HfMoN2 (space group P-3m1, no. 164) / rev-vdW-DF2 / conventional cell volume (4 atoms) 43.46 Å³
NaVFeF7 (space group Cmcm) / PBE+U / unit cell volume (Z = 4) 514.0 Å³
1T-stannic sulfide / DFT (LDA) / cell volume 65.58 Å³ / number of atoms in the cell 3
TaBF8 (space group P212121) / r²SCAN+rVV10 / cell volume 510.4 Å³ / number of atoms in the cell 40 / volume per atom 12.76 Å³
HfTa2NbC4 (space group P-1) / DFT-PBEsol / cell volume 89.91 Å³ / number of atoms in the cell 8
Fe3CoP2 (space group Pmc2_1, no. 26) / DFT-r2SCAN / volume of the conventional unit cell (Z = 2) 131.3 Å³ / volume per atom 10.94 Å³
MnP-type palladium monosilicide / MACE-MPA-0 (machine-learned potential) / unit cell volume (Z = 4) 117.7 Å³ / volume per atom 14.71 Å³
TaMoAs2 (space group Imm2, no. 44) / optPBE-vdW / cell volume V (Z = 2) 138.2 Å³ / volume per atom 17.27 Å³
Ti3Sn (space group Pm-3m, no. 221) / PET-MAD-S 1.6 (machine-learned potential) / unit cell volume 71.90 Å³ / number of atoms in the cell 4
In4Co (space group I4/mmm, no. 139) / DFT-PBEsol / volume of the conventional unit cell (Z = 2) 213.2 Å³
Mg2Ir4InGe3 (space group P-4m2, no. 115) / DFT-r2SCAN / cell volume (Z = 1) 176.2 Å³
Ba6Ru2CoO12 (space group Cm, no. 8) / PBE+U / volume of the unit cell 661.5 Å³ / number of formula units Z 2
CuScSn2O6 (space group Amm2, no. 38) / DFT-r2SCAN / unit-cell volume 261.4 Å³ / number of formula units Z 2
Hf3Au5 (space group P4/mmm) / DFT-r2SCAN / conventional cell volume 149.0 Å³ / number of formula units Z 1 / volume per atom 18.63 Å³
Li5OI3 (space group P4/mmm, no. 123) / DFT-PBE / volume of the unit cell 187.7 Å³ / number of formula units Z 1
Sc3TaO7 (space group C2221) / MACE-MPA-0 (machine-learned potential) / volume of the conventional unit cell 527.0 Å³ / number of formula units Z 4